DFT results

Tl$_2$S in P$\bar{3}$m1, on the lattice of Tl2Se by optB86b-vdW -> lowest zone-centre optic mode frequency (negative when imaginary) 48.27 cm⁻¹
SrMgIn$_2$Ga$_2$ in P$\bar{3}$m1 by OFR2 (remark: doubtful: it includes the strain energy of another functional's geometry) -> formation enthalpy -0.29 eV atom⁻¹
Sr$_2$Cu$_2$SeSF$_2$ in P4mm by r2SCAN shifted to the HSE06 gap -> theoretical onset–gap separation (E$_{onset}$ − E$_{gap}$) 0.05 eV, threshold energy for direct absorption of 10 per micrometer 3.70 eV, 589 nm absorption coefficient due to k-conserving transitions 0.00 per μm, photovoltaic efficiency limit of a 0.5 μm film from direct optical transitions 8.1 %
CaPtAl2 in Cmcm by DFT-r2SCAN -> hyperbolic window width 0.00 eV, mean interband ε″ (800–2500 nm) 30
Y$_3$PdAg$_2$ in P4/mmm by DFT-r2SCAN -> lattice constant a 3.566 Å, c lattice constant 10.85 Å, crystallographic density D$_x$ 7.089 g/cm^3, mean nearest-neighbor separation 3.083 Å, mean bond length at the Ag site for 8-fold coordination 3.132 Å
Ba$_2$ZnBiSb in Cmc2$_1$, positive charge carriers (holes) by HSE06 + SOC -> thermopower at 600 K for a doping level of 1e+18 cm⁻³ 152 μV/K, thermopower at 600 K for a doping level of 1e+19 cm⁻³ 262 μV/K, thermopower at 600 K for a doping level of 1e+20 cm⁻³ 125 μV/K
Cmcm ZrSi$_2$(021) grown on Pbca ZnSb(100) by r2SCAN+rVV10 (remark: this method failed a lab check: work of separation) -> W$_{sep}$ 1.12 J/m^2
PbBi$_2$Nb$_2$O$_9$ in I4/mmm by DFT-HSE06 -> theoretical bandgap energy 2.39 eV; vs lab value: PbBi2Nb2O9 (Aurivillius, Cmc21): band gap 2.88 eV (undoped, single-phase)
BaSrMgPd in R3m, (11$\bar{2}$0) surface plane, 11.4 Å film by DFT-HSE06 -> work function Φ 2.68 eV
LaZnSn in P$\bar{6}$m2 by DFT-r2SCAN -> ρλ along the worst axis 22.4 ×10⁻¹⁶ Ω m²
CoPdIrO$_6$ in P$\bar{3}$1c by r2SCAN+U -> V$_{zz}$(Co) 10.3 ×10²¹ V/m², Co quadrupolar asymmetry parameter η$_Q$ 0.00, unsigned quadrupole coupling constant (QCC) of Co 105 MHz, highest pure quadrupole resonance frequency of cobalt 22.5 MHz, V$_{zz}$(O) -10.1 ×10²¹ V/m², O quadrupolar asymmetry parameter η$_Q$ 0.39
LaMg$_{11}$ in I4$_1$/amd by DFT-r2SCAN -> real part of the dielectric function at 633 nm -22, imaginary dielectric function ε$_2$(633 nm) 19